Simulation summary

vdW-DF-cx run on In2Zn3S6 (P3m1) finished: volume of the conventional unit cell = 234.3 Å³, number of formula units Z = 1